Simulation summary

## orthorhombic Co5Ga3Ge2 [Cmcm]
DFT (r2SCAN) results
energy above hull: 56 meV/atom
cohesive energy: 4.09 eV/atom
states at Fermi level: 0.52 per eV per atom
unenhanced Sommerfeld coefficient: 12.1 mJ/(mol K²)
density: 8.35 g/cm³